Computed values

Within r2SCAN+U, monoclinic LiMn(SO4)(OH) (lithium manganese hydroxysulfate) in P21/c is found to have an electron occupation of the 3d subshell per manganese atom of 5.2, a normalized first moment of the occupied Mn 3d projected density of states about the VBM of -2.28 eV, an electron occupation of the 1s subshell per hydrogen atom of 0.3, a normalized first moment of the occupied H 1s projected density of states about the VBM of -6.85 eV, an electron occupation of the 3p subshell per sulfur atom of 1.2 and a normalized first moment of the occupied S 3p projected density of states about the VBM of -7.93 eV.
CH3EuO7S in P41 was studied in r2SCAN+rVV10, where its electron occupation of the 5d subshell per europium atom equals 1.1, its normalized first moment of the occupied Eu 5d projected density of states about the VBM equals -4.05 eV, its electron occupation of the 4f subshell per europium atom equals 6.2, its normalized first moment of the occupied Eu 4f projected density of states about the VBM equals -0.94 eV, its electron occupation of the 1s subshell per hydrogen atom equals 0.5 and its normalized first moment of the occupied H 1s projected density of states about the VBM equals -6.18 eV.
tetragonal K2Ac2Hf3O10 in I4/mmm was studied in r²SCAN, where its electron occupation of the 3p subshell per potassium atom equals 6.0, its normalized first moment of the occupied K 3p projected density of states about the VBM equals -11.56 eV, its electron occupation of the 6d subshell per actinium atom equals 1.0, its normalized first moment of the occupied Ac 6d projected density of states about the VBM equals -2.55 eV, its electron occupation of the 5f subshell per actinium atom equals 0.4 and its normalized first moment of the occupied Ac 5f projected density of states about the VBM equals -2.04 eV.
monoclinic C6H10Cl6N4Sn in P21/c was studied in r2SCAN+rVV10, where its electron occupation of the 2p subshell per nitrogen atom equals 3.6, its normalized first moment of the occupied N 2p projected density of states about the VBM equals -6.35 eV, its electron occupation of the 1s subshell per hydrogen atom equals 0.6, its normalized first moment of the occupied H 1s projected density of states about the VBM equals -6.98 eV, its electron occupation of the 3p subshell per chlorine atom equals 5.5 and its normalized first moment of the occupied Cl 3p projected density of states about the VBM equals -1.42 eV.
Within r²SCAN, orthorhombic MnAu8In2 in Immm is found to have an electron occupation of the 3d subshell per manganese atom of 5.4, a barycentre of the filled part of the Mn 3d band referenced to the Fermi energy of -3.62 eV, an electron occupation of the 5d subshell per gold atom of 9.7, a barycentre of the filled part of the Au 5d band referenced to the Fermi energy of -4.73 eV, an electron occupation of the 5s subshell per indium atom of 1.4 and a barycentre of the filled part of the In 5s band referenced to the Fermi energy of -5.80 eV.
In3SnS6 in P21/m was studied in r2SCAN+rVV10, where its electron occupation of the 5s subshell per indium atom equals 0.9, its barycentre of the filled part of the In 5s band referenced to the Fermi energy equals -6.38 eV, its electron occupation of the 5p subshell per indium atom equals 1.5, its electron occupation of the 5s subshell per tin atom equals 1.6, its barycentre of the filled part of the Sn 5s band referenced to the Fermi energy equals -6.17 eV and its electron occupation of the 5p subshell per tin atom equals 1.8.
Within r2SCAN+rVV10, CaSnAs in P4/nmm is found to have an electron occupation of the 5s subshell per tin atom of 1.5, a barycentre of the filled part of the Sn 5s band referenced to the Fermi energy of -7.36 eV, an electron occupation of the 5p subshell per tin atom of 2.5, an electron occupation of the 4s subshell per arsenic atom of 1.7, a barycentre of the filled part of the As 4s band referenced to the Fermi energy of -10.47 eV and an electron occupation of the 4p subshell per arsenic atom of 4.5.
Within r2SCAN+U, triclinic NaTi8O13 in P1 is found to have an electron occupation of the 3d subshell per titanium atom of 2.1, a normalized first moment of the occupied Ti 3d projected density of states about the VBM of -3.95 eV, an electron occupation of the 2p subshell per oxygen atom of 5.0 and a normalized first moment of the occupied O 2p projected density of states about the VBM of -5.23 eV.
Within r²SCAN, orthorhombic RaSrPdF6 in Aea2 is found to have an electron occupation of the 4d subshell per palladium atom of 8.4, a normalized first moment of the occupied Pd 4d projected density of states about the VBM of -1.16 eV, an electron occupation of the 2p subshell per fluorine atom of 5.7 and a normalized first moment of the occupied F 2p projected density of states about the VBM of -3.75 eV.
Within r2SCAN+U, monoclinic CoGa2GeO6 in C2/c is found to have an electron occupation of the 4s subshell per germanium atom of 0.6, a normalized first moment of the occupied Ge 4s projected density of states about the VBM of -8.74 eV, an electron occupation of the 4p subshell per germanium atom of 0.9, a normalized first moment of the occupied Ge 4p projected density of states about the VBM of -5.75 eV, an electron occupation of the 2p subshell per oxygen atom of 5.0 and a normalized first moment of the occupied O 2p projected density of states about the VBM of -3.78 eV.
C14H12Cl2N2O2Os in C2/c was studied in r2SCAN+rVV10, where its electron occupation of the 2p subshell per nitrogen atom equals 3.4, its normalized first moment of the occupied N 2p projected density of states about the VBM equals -5.31 eV, its electron occupation of the 1s subshell per hydrogen atom equals 0.7, its normalized first moment of the occupied H 1s projected density of states about the VBM equals -5.56 eV, its electron occupation of the 5d subshell per osmium atom equals 6.5 and its normalized first moment of the occupied Os 5d projected density of states about the VBM equals -2.73 eV.
Within r²SCAN, tetragonal TiIr3Al2 in P4/mmm is found to have an electron occupation of the 3d subshell per titanium atom of 2.8, a barycentre of the filled part of the Ti 3d band referenced to the Fermi energy of -2.72 eV, an electron occupation of the 5d subshell per iridium atom of 8.1, a barycentre of the filled part of the Ir 5d band referenced to the Fermi energy of -3.50 eV, an electron occupation of the 3p subshell per aluminum atom of 2.2 and a barycentre of the filled part of the Al 3p band referenced to the Fermi energy of -5.02 eV.
orthorhombic La5In2Te2 in Cmce was studied in r2SCAN+rVV10, where its electron occupation of the 5d subshell per lanthanum atom equals 2.1, its barycentre of the filled part of the La 5d band referenced to the Fermi energy equals -1.84 eV, its electron occupation of the 4f subshell per lanthanum atom equals 0.1, its barycentre of the filled part of the La 4f band referenced to the Fermi energy equals -1.52 eV, its electron occupation of the 5s subshell per indium atom equals 1.1 and its barycentre of the filled part of the In 5s band referenced to the Fermi energy equals -5.28 eV.
monoclinic NH4CH2NS2 (ammonium dithiocarbamate) in Cc was studied in r2SCAN+rVV10, where its electron occupation of the 3p subshell per sulfur atom equals 4.5 and its normalized first moment of the occupied S 3p projected density of states about the VBM equals -1.64 eV.
cubic Sc3BSb in Pm-3m was studied in r²SCAN, where its electron occupation of the 3d subshell per scandium atom equals 1.9, its barycentre of the filled part of the Sc 3d band referenced to the Fermi energy equals -2.17 eV, its electron occupation of the 2p subshell per boron atom equals 2.8, its barycentre of the filled part of the B 2p band referenced to the Fermi energy equals -2.00 eV, its electron occupation of the 5s subshell per antimony atom equals 1.6 and its barycentre of the filled part of the Sb 5s band referenced to the Fermi energy equals -10.25 eV.
Within r²SCAN, YSnSi in Cmcm is found to have an electron occupation of the 4d subshell per yttrium atom of 2.2, a barycentre of the filled part of the Y 4d band referenced to the Fermi energy of -2.20 eV, an electron occupation of the 5s subshell per tin atom of 1.4, a barycentre of the filled part of the Sn 5s band referenced to the Fermi energy of -7.25 eV, an electron occupation of the 5p subshell per tin atom of 2.7 and a barycentre of the filled part of the Sn 5p band referenced to the Fermi energy of -2.77 eV.
inverse spinel cobalt gallate in Imma was studied in r2SCAN+U, where its electron occupation of the 2p subshell per oxygen atom equals 5.0 and its normalized first moment of the occupied O 2p projected density of states about the VBM equals -3.80 eV.
rhombohedral Ag3ScCl6 in R-3 was studied in r²SCAN, where its electron occupation of the 4d subshell per silver atom equals 9.9, its normalized first moment of the occupied Ag 4d projected density of states about the VBM equals -1.56 eV, its electron occupation of the 3d subshell per scandium atom equals 1.5, its electron occupation of the 3p subshell per chlorine atom equals 5.5 and its normalized first moment of the occupied Cl 3p projected density of states about the VBM equals -2.69 eV.
monoclinic Ca3Si2As4 in P21/c was studied in r²SCAN, where its electron occupation of the 3p subshell per silicon atom equals 2.5, its electron occupation of the 4s subshell per arsenic atom equals 1.7, its normalized first moment of the occupied As 4s projected density of states about the VBM equals -10.28 eV, its electron occupation of the 4p subshell per arsenic atom equals 4.4 and its normalized first moment of the occupied As 4p projected density of states about the VBM equals -2.11 eV.
Within r²SCAN, hexagonal Ni3Ir in P63/mmc is found to have an electron occupation of the 3d subshell per nickel atom of 8.7, a barycentre of the filled part of the Ni 3d band referenced to the Fermi energy of -2.40 eV, an electron occupation of the 5d subshell per iridium atom of 8.1 and a barycentre of the filled part of the Ir 5d band referenced to the Fermi energy of -3.52 eV.
hexagonal KTi3Bi5 in P6/mmm was studied in r2SCAN+rVV10, where its electron occupation of the 6p subshell per bismuth atom equals 3.5 and its barycentre of the filled part of the Bi 6p band referenced to the Fermi energy equals -2.57 eV.
Within r2SCAN+rVV10, triclinic C4H6AgN3O3S in P-1 is found to have an electron occupation of the 2p subshell per nitrogen atom of 2.8, a normalized first moment of the occupied N 2p projected density of states about the VBM of -5.70 eV, an electron occupation of the 1s subshell per hydrogen atom of 0.6, a normalized first moment of the occupied H 1s projected density of states about the VBM of -5.03 eV, an electron occupation of the 3p subshell per sulfur atom of 3.7 and a normalized first moment of the occupied S 3p projected density of states about the VBM of -4.09 eV.
Within r²SCAN, hexagonal Sc2Pt in P-62m is found to have an electron occupation of the 3d subshell per scandium atom of 1.8, a barycentre of the filled part of the Sc 3d band referenced to the Fermi energy of -1.87 eV, an electron occupation of the 5d subshell per platinum atom of 8.9 and a barycentre of the filled part of the Pt 5d band referenced to the Fermi energy of -3.76 eV.
triclinic C19H20INO3 in P1 was studied in r2SCAN+rVV10, where its electron occupation of the 2p subshell per carbon atom equals 2.7, its normalized first moment of the occupied C 2p projected density of states about the VBM equals -5.56 eV, its electron occupation of the 1s subshell per hydrogen atom equals 0.6, its normalized first moment of the occupied H 1s projected density of states about the VBM equals -6.40 eV, its electron occupation of the 2p subshell per oxygen atom equals 4.6 and its normalized first moment of the occupied O 2p projected density of states about the VBM equals -5.28 eV.